Formula	Symmetry	System	Method	Remark	Result	measured
Cs<sub>2</sub>Al<sub>2</sub>As<sub>2</sub>O<sub>7</sub>(1 1 0) surface	#44	half a layer of CsO<sub>2</sub> termination above As, from the bulk band edges	r²SCAN	-	surface ionisation energy 5.97 eV	-
paramontroseite VO2	Pnma	-	r2SCAN+U	-	m*<sub>DOS</sub> (electrons) 2.9 mₑ; effective density of states in the conduction band at 300 K 1.2e+20 cm^-3; energy offset of the next same-spin conduction band 0.00 eV; energy of the opposite-spin conduction band minimum above the CBM 0.83 eV; valence-band hole effective mass 2.7 mₑ; hole DOS effective mass 7.7 mₑ	-
TiGa<sub>2</sub>F<sub>8</sub>	#12	-	PBEsol	-	formation energy per atom -2.80 eV per atom	-
ScCu<sub>2</sub>Si<sub>2</sub>	#139	-	r²SCAN	-	PDOS(E<sub>F</sub>) of scandium 3d orbitals per eV per atom of Sc 0.45; PDOS(E<sub>F</sub>) of copper 3d orbitals per eV per atom of Cu 0.060; PDOS(E<sub>F</sub>) of silicon 3p orbitals per eV per atom of Si 0.16	-
BaAu<sub>2</sub>O<sub>4</sub>	#88	600 K	r²SCAN	-	50% thermal conductivity accumulation frequency 47 1/cm; 90% thermal conductivity accumulation frequency 111 1/cm	-
Sc<sub>2</sub>NiB<sub>6</sub>	#55	-	r²SCAN	-	average interband ε₂ between 800 and 2500 nm 29	-
La4Co5Ru	P-1	-	r²SCAN	-	bulk elastic modulus 67 GPa	-
RuSbTe(0 0 1) surface	#4	Sb termination above Te, from the bulk band edges	r²SCAN	-	surface ionisation energy 5.03 eV	-
Ag<sub>6</sub>TaVSe<sub>8</sub>	#115	-	r2SCAN+rVV10 and r2SCAN	-	α<sub>h</sub> 0.311; polaronic binding energy of a hole 6.2 meV; m<sub>pol</sub> (holes) 0.71 mₑ; mean longitudinal optical phonon energy 20 meV	-
La<sub>2</sub>AuGa	#123	-	r²SCAN	-	real relative permittivity (n² − k²) at 633 nm -7.8; imaginary relative permittivity (2nk) at 633 nm 19	-
InAs	-	In-site Zn	HSE06	-	trap level E<sub>t</sub> − E<sub>v</sub> (0/-1) 0.02 eV; trap depth E<sub>c</sub> − E<sub>t</sub> (0/-1) 0.40 eV	InAs (F-43m): defect level above the valence band 25 meV, or 0.025 eV (for Zn, acceptor)
V<sub>3</sub>Mo<sub>3</sub>Ge<sub>2</sub>Si	#189	keeping the Ti<sub>3</sub>Mo<sub>3</sub>Ge<sub>2</sub>Si lattice	r²SCAN	-	density of states within about 0.2 eV of the Fermi energy 0.502 states/eV per atom	-
Sr<sub>2</sub>Pt<sub>2</sub>Cd(0 1 1) surface	#71	half a layer of Cd termination above Pt	r²SCAN	-	specific surface energy 0.74 J/m^2	-
amorphous Al36Si34Y30 oxynitride with 11% N	-	-	r2SCAN+rVV10	a learned potential made the glass; this method failed its lab check; its conductivities tend to be low	κ<sub>AF</sub> at 300 K 0.862 W/mK; thermal diffusivity at 300 K 0.402 mm²/s	-
CrC4	P4/mnc	-	PET-OMat-S (machine-learned potential)	-	bulk elastic modulus 124 GPa	-
CoAuSe2	P63/mmc	-	r²SCAN	-	450 nm reflectance 38 %; 550 nm reflectance 41 %; 633 nm reflectance 45 %; 650 nm reflectance 45 %	-